First-principles data

1. MoTiS2Se2 (space group P-6m2): DFT-LDA bulk elastic modulus 59 GPa
2. hexagonal La2O3, V_La-Y_La associate: DFT (r2SCAN) (remark: the host may rearrange around Y_La–v_La(0); the host may rearrange around v_La(0)) binding energy (energy cost of separating the pair) for Y_La^× + V_La^× ⇌ (Y_La–V_La)^× 0.19 eV